DFT results

With r2SCAN, we obtain for SrCaLa4In2N2 in I4/mmm, tetragonal a cell volume V of 538.0 Å³ and a number of formula units Z of 2.

Calculations on PdAg in P-6m2 with vdW-DF3-opt1 yield a cell volume V (Z = 1) of 31.53 Å³.

Calculations on rock-salt TaC with LDA yield a cell volume V of 85.99 Å³ and a number of atoms in the cell of 8.

Calculations on NbMo2 in P-3m1, trigonal with r2SCAN yield a cell volume V (3 atoms) of 48.93 Å³.

With BKS (force field), we obtain for beta-cristobalite SiO2 in I-42d, tetragonal a cell volume V (12 atoms) of 203.1 Å³ and a volume per atom of 16.92 Å³.

With r2SCAN, we obtain for AlCu in P4/mmm a cell volume V (2 atoms) of 25.98 Å³.

With r2SCAN, we obtain for InAl3N2P2 in P3m1, trigonal a cell volume V of 128.7 Å³, a number of formula units Z of 1 and a volume per atom of 16.09 Å³.

Calculations on AgCu2Sn in P3m1 with PW91 yield a cell volume V of 198.0 Å³, a number of atoms in the cell of 12 and a volume per atom of 16.50 Å³.

With r2SCAN, we obtain for LaZnSi in I4_1md, tetragonal a cell volume V of 269.3 Å³, a number of atoms in the cell of 12 and a volume per atom of 22.44 Å³.

With PET-MAD-S 1.6 (machine-learned potential), we obtain for GaAl6N3P4 in R3m, rhombohedral a cell volume V (hexagonal axes) of 668.9 Å³ and a number of formula units Z of 3.

Calculations on WHfO4 in Cmmm, orthorhombic with PBE yield a cell volume V (12 atoms) of 146.8 Å³.

With r2SCAN+rVV10, we obtain for CaAlC2 in P-1, triclinic a cell volume V (32 atoms) of 419.8 Å³.

Calculations on Ga2GeSiO7 in Cm, monoclinic with r2SCAN yield a cell volume V of 242.1 Å³ and a number of formula units Z of 2.

With r2SCAN, we obtain for Ti4Mn6AlGe in Amm2, orthorhombic a cell volume V (24 atoms) of 349.4 Å³ and a volume per atom of 14.56 Å³.

Calculations on Ga2AlP3 in P3m1, trigonal with GFN1-xTB (tight binding) yield a cell volume V of 132.7 Å³, a number of formula units Z of 1 and a volume per atom of 22.11 Å³.

Calculations on V3RuIr6 in P21/m with r2SCAN yield a cell volume V (Z = 2) of 275.4 Å³.

With r2SCAN, we obtain for Ni8Al in I4/mmm, tetragonal a cell volume V of 192.7 Å³ and a number of atoms in the cell of 18.

With PET-OMat-S (machine-learned potential), we obtain for PtCu2Al6 in P-3m1, trigonal a cell volume V (9 atoms) of 149.2 Å³.

Calculations on A15 V3Sn with PET-OMATPES (a learned potential that was trained on r2SCAN), at its own relaxed structure and not DFT's yield a cell volume V of 120.6 Å³, a number of atoms in the cell of 8 and a volume per atom of 15.08 Å³.

Calculations on Te16O33 in P1, triclinic with r2SCAN+rVV10 yield a cell volume V (49 atoms) of 736.0 Å³.

Calculations on Mo2RuN3 in Cmc2_1, orthorhombic with MACE-MPA-0 (machine-learned potential) yield a cell volume V of 235.7 Å³ and a number of atoms in the cell of 24.

Calculations on rhombohedral Sb2Se3 with r2SCAN+D3(BJ) yield a cell volume V (hexagonal axes, Z = 3) of 404.8 Å³ and a volume per atom of 26.99 Å³.

Calculations on ScMn8Ge4 in P6/mmm, hexagonal with r2SCAN yield a cell volume V of 190.6 Å³ and a number of formula units Z of 1.

Calculations on hexagonal VB2 with revPBE yield a cell volume V (3 atoms) of 23.82 Å³.

Calculations on La4Sc2O9 in P-3m1, trigonal with PBEsol yield a cell volume V of 214.4 Å³ and a number of formula units Z of 1.

With r2SCAN, we obtain for tetragonal perovskite SrHfO3 a cell volume V (20 atoms) of 273.5 Å³.

Calculations on Hf3SnS8 in P-3m1, trigonal with r2SCAN+rVV10 yield a cell volume V (Z = 1) of 272.4 Å³.

Calculations on Ti7SnO16 in P2_1/m, monoclinic with r2SCAN yield a cell volume V of 562.1 Å³ and a number of atoms in the cell of 48.

Calculations on SrCu2O2 in I4_1/amd, tetragonal with HSEsol yield a cell volume V (20 atoms) of 284.4 Å³.

With BLYP, we obtain for TiTaAl2 in P2/m, monoclinic a cell volume V (Z = 1) of 70.85 Å³ and a volume per atom of 17.71 Å³.

Calculations on Pt5In3 in Pbam, orthorhombic with r2SCAN yield a cell volume V (Z = 2) of 270.4 Å³.

With AM05, we obtain for TaNbMoC2 in R3m, rhombohedral a cell volume V (hexagonal axes) of 182.5 Å³ and a number of atoms in the cell of 15.